Al2 As2 O7 Sr1 (No. 155) / r²SCAN / unit-cell volume (hexagonal axes, Z = 3): 553.3 Å³
CuMg2AlSe4 (I-42m) / r²SCAN+rVV10 / unit cell volume (16 atoms): 377.6 Å³